{"compound": "Mn2CaSi4O12", "space_group": "P1", "method": "r²SCAN+U shifted to the HSE06 gap", "refractive index at 589 nm (at 12° from a)": 1.73, "refractive index at 589 nm (at 14° from c)": 1.84, "refractive index at 589 nm (at 26° from b)": 1.91}
{"compound": "GaZnKCl4", "space_group": "P2_1/m", "method": "r²SCAN+rVV10 shifted to the HSE06 gap", "refractive index at 589 nm (along b)": 1.83, "refractive index at 589 nm (at 38° from a)": 1.86, "refractive index at 589 nm (at 19° from c)": 1.90}
{"compound": "Sn2LiBrCl4", "space_group": "C2/m", "method": "r²SCAN+rVV10 shifted to the HSE06 gap", "refractive index at 589 nm (at 27° from c)": 2.22, "refractive index at 589 nm (along b)": 2.46, "refractive index at 589 nm (at 52° from a)": 2.51}
{"compound": "WLi6KO6", "space_group": "R-3m", "method": "r²SCAN+U shifted to the HSE06 gap", "refractive index at 589 nm (across c)": 1.93, "refractive index at 589 nm (along c)": 1.90}
{"compound": "MnZnSeS", "space_group": "R3m", "method": "r²SCAN shifted to the HSE06 gap", "refractive index at 589 nm (across c)": 2.54, "refractive index at 589 nm (along c)": 2.49}
{"compound": "Cd2Cs2Po2S", "space_group": "C2/m", "method": "r²SCAN shifted to the HSE06 gap with spin–orbit coupling", "refractive index at 589 nm (at 49° from c)": 2.76, "refractive index at 589 nm (at 17° from a)": 2.80, "refractive index at 589 nm (along b)": 3.24}
{"compound": "InSbI4", "space_group": "C2/m", "method": "r²SCAN+rVV10 shifted to the HSE06 gap", "refractive index at 589 nm (at 29° from a)": 2.94, "refractive index at 589 nm (at 42° from c)": 3.03, "refractive index at 589 nm (along b)": 3.25}
{"compound": "Sm2(Se2O5)2(SeO3)", "space_group": "P21/c", "method": "r²SCAN+rVV10 shifted to the HSE06 gap", "refractive index at 589 nm (at 12° from a)": 1.88, "refractive index at 589 nm (along b)": 1.93, "refractive index at 589 nm (at 10° from c)": 2.00}
{"compound": "AlHg2KSe4", "space_group": "I222", "method": "r²SCAN+rVV10 shifted to the HSE06 gap", "refractive index at 589 nm (along a)": 2.95, "refractive index at 589 nm (along b)": 2.71, "refractive index at 589 nm (along c)": 2.37}
{"compound": "Tl3Sr2US6", "space_group": "C2/m", "method": "r²SCAN+rVV10 shifted to the HSE06 gap", "refractive index at 589 nm (at 3° from a)": 2.57, "refractive index at 589 nm (along b)": 2.59, "refractive index at 589 nm (nearly perpendicular to the ab plane)": 2.71}
{"compound": "Zn2AsBr", "space_group": "I-42d", "method": "r²SCAN+rVV10 shifted to the HSE06 gap", "refractive index at 589 nm (across c)": 2.69, "refractive index at 589 nm (along c)": 2.77}
{"compound": "C13H8CuN4O6", "space_group": "P-1", "method": "r²SCAN+rVV10 shifted to the HSE06 gap", "refractive index at 589 nm (nearly perpendicular to the bc plane)": 1.60, "refractive index at 589 nm (at 13° from b)": 2.57, "refractive index at 589 nm (at 29° from c)": 2.61}
{"compound": "Np3YLi4Se8", "space_group": "R-3m", "method": "r²SCAN shifted to the HSE06 gap", "refractive index at 589 nm (across c)": 3.27, "refractive index at 589 nm (along c)": 2.60}
{"compound": "TbNdH2I4", "space_group": "P-6m2", "method": "r²SCAN+rVV10 shifted to the HSE06 gap", "refractive index at 589 nm (across c)": 2.42, "refractive index at 589 nm (along c)": 2.39}
{"compound": "Cu2K2SeS", "space_group": "Amm2", "method": "r²SCAN+rVV10 shifted to the HSE06 gap", "refractive index at 589 nm (along a)": 2.74, "refractive index at 589 nm (along b)": 1.87, "refractive index at 589 nm (along c)": 2.19}
{"compound": "C13H24ClNO", "space_group": "P-1", "method": "r²SCAN+rVV10 shifted to the HSE06 gap", "refractive index at 589 nm (at 33° from b)": 1.58, "refractive index at 589 nm (at 36° from a)": 1.71, "refractive index at 589 nm (at 23° from c)": 1.73}